Calculated properties

r2SCAN and r2SCAN+rVV10 gives MgZnTe2 [Pmc2_1] an optical dielectric constant of 6.17, an ionic dielectric constant of 2.47, a refractive index of 2.48, an optical birefringence of 0.038, a reflectance in the transparent region below the gap of 0.181 and an electronic polarisability of 18.6 Å³ per formula unit.
DFT-HSE06 predicts that LiZnBO3 [P-1] has an optical dielectric constant of 2.82, a refractive index of 1.68, an optical birefringence of 0.079, a reflectance in the transparent region below the gap of 0.064 and an electronic polarisability of 5.32 Å³ per formula unit.
DFT-HSE06 predicts that MgFeO(BO3) [Pnma] has an optical dielectric constant of 3.64, a refractive index of 1.91, an optical birefringence of 0.083, a reflectance in the transparent region below the gap of 0.097 and an electronic polarisability of 7.55 Å³ per formula unit.
DFT-HSE06 predicts that Gd2ZrO5 [Cmcm] has an optical dielectric constant of 3.54, a refractive index of 1.88, an optical birefringence of 0.046, a reflectance in the transparent region below the gap of 0.094 and an electronic polarisability of 14.2 Å³ per formula unit.
DFT-HSE06 gives Y4Se7S [P1] an optical dielectric constant of 12.4, a refractive index of 3.52, an optical birefringence of 1.242, a reflectance in the transparent region below the gap of 0.310 and an electronic polarisability of 51.8 Å³ per formula unit.